We ran r2SCAN+rVV10 on tetragonal AgXeF9 in I4/m, tetragonal and found that its volume per atom is 13.8 A^3/atom.
We ran GGA-PBEsol on orthorhombic TiGe in Pnma, orthorhombic (with the lattice vectors of TiSi) and found that its density of states within about 0.2 eV of the Fermi energy is 0.265 states/eV per atom.
We ran r2SCAN+rVV10 on LiLaCl4 in I41/a and found that its V_zz at the Li nucleus is 0.068 ×10²¹ V/m², its quadrupole asymmetry parameter for lithium is 0.00, its magnitude of C_Q(Li) is 0.066 MHz, its highest nuclear quadrupole resonance frequency of lithium is 0.033 MHz, its V_zz at the La nucleus is -2.46 ×10²¹ V/m² and its quadrupole asymmetry parameter for lanthanum is 0.00.
When β-gallium oxide hydroxide in Pmn21, orthorhombic (for T = 300 K) is calculated with r2SCAN meta-GGA, the lattice thermal conductivity along the a axis within a single 100 nm grain is 12 W/m-K, the b-axis κ_ph within one 100 nm crystallite is 6.4 W/m-K and the lattice contribution to the thermal conductivity along c within one grain of size 100 nm is 7.0 W/m-K.